Computed values

r2SCAN gives rhombohedral dirhodium trisulfide (R-3c) a distance to the next valence band of 0.18 eV.

r²SCAN+rVV10 predicts that monoclinic Na3Tl2NbSe6 (C2/m) has a field gradient Vzz (Tl) of 1.40 ×10²¹ V/m², a field gradient's asymmetry (Tl) of 0.32, a field gradient Vzz (Nb) of -1.46 ×10²¹ V/m², a field gradient's asymmetry (Nb) of 0.51, a quadrupole coupling size (Nb) of 11.3 MHz and a highest NQR line (Nb) of 1.85 MHz.

r²SCAN+rVV10 with HSE06 band edges gives the Bi2MoO6(100)/Ag2ZnSnS4(001) interface a valence offset (film less substrate) of -2.14 eV and a conduction offset (film less substrate) of -0.42 eV.

r2SCAN gives PbSn2S3 (P-3m1) (-0.75% uniaxial strain along [1-100]) a mean transverse strain of 0.223 %.

r2SCAN gives hexagonal YInAl (P-6m2) a mean Bader basin volume (Y) of 17.5 Å³, a mean Bader basin volume (In) of 31.6 Å³ and a mean Bader basin volume (Al) of 19.8 Å³.

r²SCAN with HSE06 band edges predicts that F at the O position in orthorhombic NaAlSiO4 (Pca2_1) (lattice site 4a (-0.01 0.62 0.71), growth environment most favourable for its incorporation) (remark: further charges may be stable) has a formation energy with Fermi level at valence band top (charge +1) of -2.66 eV, a formation energy with Fermi level at valence band top (charge 0) of 2.50 eV and a formation energy with Fermi level at valence band top (charge -1) of 7.47 eV.

r2SCAN predicts that orthorhombic zinc diselenite (Pbcn) (300 K) has a frequency below which heat is carried in 100 nm grains (50%) of 55 cm-1 and a frequency below which heat is carried in 100 nm grains (90%) of 188 cm-1.

r²SCAN shifted to the HSE06 gap predicts that tetragonal Li2SrZrO4 (I-42m) has an onset of direct absorption at 1 per μm of 6.69 eV, a calculated onset above band gap of 0.65 eV, an onset of direct absorption at 10 per μm of 7.03 eV, a direct absorption at 589 nm of 0.00 per μm and an efficiency of an ideal solar cell 0.5 μm thick by direct absorption of 0.0 %.

HSE06 predicts that C49-TiSi2(131)/Si(111):P_Si, interface site (1.3×10¹⁴ cm⁻²) (remark: an idealized interface; the same calculation in r2SCAN failed its lab check) has a shift of the electron barrier (doped less clean) of -0.22 eV.

r2SCAN predicts that cubic La3Co4Ge4 (I-43m) has an electrons per atom (filled shells, Ge 4s) of 1.4, a band centre from the Fermi level (filled shells, Ge 4s) of -8.93 eV, an electrons per atom (filled shells, Ge 4p) of 2.9 and a band centre from the Fermi level (filled shells, Ge 4p) of -2.94 eV.

r2SCAN predicts that tetragonal MoNi5 (P4/mmm) has a volume of 11.4 Å³/atom.

r²SCAN0 gives PbFCl-type NdSF a largest spin moment on one atom of 2.730 μB.